Computed values

Li6SnI8 (Fm-3m, No. 225) by r2SCAN+rVV10 -> calculated direct band gap 3.01 eV, calculated band-gap energy (incl. SOC) 2.61 eV
TaAu (P4/nmm), -2.4% uniaxial strain along [100] by EAM (force field) -> softest optical mode frequency at q = 0 (negative if unstable) 43.50 1/cm
cubic In2O3, complex formed by an In vacancy defect and Ti incorporated on the In sublattice by HSE06 (remark: the host may rearrange around Ti_In–v_In(+1)) -> binding energy ((Ti_In–Vac_In)^{•} from Ti_In^{•} + Vac_In^{×}, isolated defects minus complex) 0.57 eV
Ba6Ge2NF (P2_1/c, No. 14) by r2SCAN+rVV10 -> bulk/shear modulus ratio 1.86, longitudinal acoustic velocity 3.38 km s⁻¹, transverse sound velocity 1.89 km s⁻¹, average elastic wave velocity v_m 2.11 km s⁻¹, θ_Debye 198 K, minimum lattice thermal conductivity 0.40 W/(m·K)
SrAgTeF (P4/nmm, No. 129), hole transport by r2SCAN + spin-orbit coupling -> (S²σ/τ)_max at T = 300 K 5.3 ×10¹⁰ W/(m K² s), (S²σ/τ)_max at T = 600 K 18 ×10¹⁰ W/(m K² s), (S²σ/τ)_max at T = 900 K 34 ×10¹⁰ W/(m K² s)
Bi2Te3-type In2Te3, under 1 GPa by PBEsol+D3(BJ) -> density of electronic states g(E) within roughly 0.2 eV on either side of the Fermi level 0.284 states/eV per atom
Al5S8 (F-43m, No. 216), P incorporated on the S sublattice (3-fold site), 1-in-32 replacement by HSE06 -> ΔE_sub -1.0 eV
ZnIn2SnSb4 (I-42m, No. 121) by r2SCAN + spin-orbit coupling (remark: The undoped crystal's own electrons and holes change the coefficient by 10 μV/K or more up to 10¹⁹ per cm³ at 300 K, up to 10¹⁹ at 600 K and up to 10²⁰ at 900 K, and the second set's often at heavier doping and lower temperature too. Those values, of which some even have their sign reversed, hang on the gap, and on giving electrons and holes the same relaxation time. r2SCAN usually makes a gap too narrow. HSE06 gives these bands a gap of 0.22 eV) -> σ_aa/τ at zero doping and T = 300 K 0.34 ×10¹⁸ per Ω m s, σ_aa/τ at zero doping and T = 600 K 1.2 ×10¹⁸ per Ω m s, σ_aa/τ at zero doping and T = 900 K 2.9 ×10¹⁸ per Ω m s, intrinsic electrical conductivity in the c direction divided by the relaxation time at 300 K 0.30 ×10¹⁸ per Ω m s, intrinsic electrical conductivity in the c direction divided by the relaxation time at 600 K 1.0 ×10¹⁸ per Ω m s, intrinsic electrical conductivity in the c direction divided by the relaxation time at 900 K 2.5 ×10¹⁸ per Ω m s
Ag2Se (I4132), (310) surface by r²SCAN (remark: perhaps lowered by a distortion) -> E_surf 0.4 J/m^2
LaNiGa11 (C2/m, No. 12) by r²SCAN -> formation energy -0.2 eV/atom
Co2FeAl(110) [Fm-3m]/AgIn5Se8(001) [P-42m] by r2SCAN+rVV10 with HSE06 band edges (remark: this method failed a lab check: a barrier's change between two metals on one substrate) -> Schottky barrier height for electrons 0.491 eV, Schottky barrier height for holes 0.690 eV
NiAg3 (Pmmm) by BLYP -> density of electronic states g(E) within roughly 0.2 eV on either side of the Fermi level 0.469 states/eV per atom, Fermi-surface average of v_F 5.277 10⁵ m/s
Al(100) [Fm-3m] deposited on V8N(100) [P4_2/mnm] by r2SCAN+rVV10 -> interfacial work of separation 3.99 J/m^2, minimum distance across the interface d_min 2.51 angstrom, work function of the film minus that of the substrate -0.561 eV
marcasite-type RuTe2 (Pnnm), holes by r2SCAN + spin-orbit coupling (remark: The undoped crystal's own electrons and holes change the coefficient by 10 μV/K or more up to 10¹⁸ per cm³ at 600 K and up to 10¹⁹ at 900 K, and the second set's often at heavier doping and lower temperature too. Those values hang on the gap, and on giving electrons and holes the same relaxation time. r2SCAN usually makes a gap too narrow. HSE06 gives these bands a gap of 0.97 eV) -> (S²σ/τ)_max at T = 300 K 5.2 ×10¹⁰ W/(m K² s), (S²σ/τ)_max at T = 600 K 17 ×10¹⁰ W/(m K² s), (S²σ/τ)_max at T = 900 K 37 ×10¹⁰ W/(m K² s)
Be2CuScTe4 (I-42m, No. 121) by PBEsol -> Θ_D (elastic) 202.3 K
Zr(PO4)F (C2/c), interstitial H, in the growth that favours it most by r2SCAN with HSE06 band edges -> ΔE_f(q = +1) with the Fermi energy at the VBM -2.40 eV, ΔE_f(q = -1) with the Fermi energy at the VBM 6.12 eV
La2BiO2 (I4/mmm), +1.12% shear strain between [001] and [100] by PET-OMAD-S (machine-learned potential) -> strain energy 0.076 meV per atom, τ 0.141 GPa
Re2O4Cl5 (P1) by HSE06 -> size of the largest magnetic moment inside any rhenium atomic sphere 0.32 μB
C11H10O4 (P-1) by r2SCAN+rVV10 -> formation energy -0.3 eV/atom
Ba3(BO3)2 (Pnnm, No. 58) by r²SCAN -> electron effective mass m* 0.66 m₀
Y4Ir7Ge6 (Im-3m, No. 229), neutral Ge-on-Ir antisite (4-fold site), supercell size: 34 atoms, reference: pure elements by PBEsol -> energy of formation 0.6 eV
Tb2Al3Si2(001) surface (C2/m, No. 12), top layer half a layer of Al, then Al and Tb by r²SCAN -> work function Φ 4.4 eV
BiSnBS4 (P2_1, No. 4) by r2SCAN+rVV10 and r2SCAN -> 44 component of the elastic stiffness tensor in Voigt notation 5.9 GPa, 55 component of the elastic stiffness tensor in Voigt notation 13.4 GPa, 66 component of the elastic stiffness tensor in Voigt notation 10.8 GPa, 15 component of the elastic stiffness tensor in Voigt notation -4.8 GPa, 25 component of the elastic stiffness tensor in Voigt notation -1.9 GPa, 35 component of the elastic stiffness tensor in Voigt notation 4.7 GPa
NiPdZnAl (P4mm, No. 99) by r²SCAN -> ε″ (interband, 3 eV) 8.1, ε″ (interband, 5 eV) 7.9